Simulation summary

WV₃ in #225 / PBE / unit cell volume: 226.4 Å³ / number of atoms in the cell: 16
SrCa3B16O28 in Pm / r2SCAN / volume of the conventional unit cell: 391.2 Å³ / number of formula units Z: 1
Cu3AuInSn in P3m1 / N12 / unit cell volume (6 atoms): 96.62 Å³
Sr₂OTe in #129 / SCAN / unit-cell volume: 218.0 Å³ / number of atoms in the cell: 8
PtMnSi₂ in #4 / PBEsol / volume of the conventional unit cell: 102.9 Å³ / number of formula units Z: 2
Ti₄N₅ in #12 / r2SCAN / conventional cell volume (36 atoms): 373.3 Å³
Sc2CdIn in Fm-3m / r²SCAN+SOC / conventional cell volume: 352.3 Å³ / number of atoms in the cell: 16
MgCdZn2S4 in P3m1 / PBEsol / unit cell volume: 170.7 Å³ / number of atoms in the cell: 8 / volume per atom: 21.33 Å³
La4NiI3 in P-6m2 / r2SCAN / unit cell volume (8 atoms): 256.4 Å³
Ba3TiSb3 in Cmce / r²SCAN+rVV10 / volume of the unit cell: 2177 Å³ / number of atoms in the cell: 56
zinc-blende tantalum nitride / r2SCAN / unit cell volume: 106.0 Å³ / number of formula units Z: 4
wurtzite tin carbide / PBE / conventional cell volume: 66.78 Å³ / number of atoms in the cell: 4 / volume per atom: 16.69 Å³
BiSbSe₃ in #160 / PET-OMat-S+D3(BJ) (machine-learned potential) / unit cell volume (hexagonal axes): 410.7 Å³ / number of formula units Z: 3
Zn₃Mg₂Se₄Te in #44 / r2SCAN / cell volume (20 atoms): 506.7 Å³ / volume per atom: 25.33 Å³
TeI4 in I41/amd / vdW-DF-cx / unit cell volume (Z = 16): 3259 Å³ / volume per atom: 40.74 Å³
Hf3ZrO2Te2 in P3m1 / r2SCAN / conventional cell volume: 141.3 Å³ / number of formula units Z: 1